Simulation summary

Compound  Symmetry  expt.  Theory  Result
triclinic Li10Be2O7 (lithium beryllium oxide)  P-1, No. 2  -  GGA-PBE  density 2.08 g/cm³; cohesive energy 4.40 eV/atom
orthorhombic MnClF  Pmmn, No. 59  -  r²SCAN+rVV10  density 3.26 g/cm³; cohesive energy 4.12 eV/atom
rhombohedral Rb4Ti3Si4O16  R3m, No. 160  -  r²SCAN  density 3.20 g/cm³; energy above competing phases 42 meV/atom; cohesive energy 5.94 eV/atom
cubic Ar2BiMoF6  Fm-3m, No. 225  -  r²SCAN+U  density 4.97 g/cm³; energy above competing phases 73 meV/atom
rhombohedral RbNa4SnSb (rubidium sodium tin antimonide)  R3m, No. 160  -  r²SCAN  density 3.14 g/cm³; energy above competing phases 143 meV/atom; cohesive energy 1.86 eV/atom; states at Fermi level 0.35 per eV per atom
hexagonal Ti9S10 (titanium sulfide)  P-6m2, No. 187  -  GGA-PBE  density 4.13 g/cm³; energy above competing phases 57 meV/atom; cohesive energy 5.55 eV/atom; states at Fermi level 0.58 per eV per atom
rhombohedral Fe6O7 (iron oxide)  R3, No. 146  -  r²SCAN+U  density 4.80 g/cm³; energy above competing phases 78 meV/atom
Hf2TlC  P63/mmc  density = 13.65 g/cm³ (M2AX (211 MAX phase), theoretical density from lattice parameters)  r²SCAN  density 13.41 g/cm³; cohesive energy 6.33 eV/atom; states at Fermi level 0.23 per eV per atom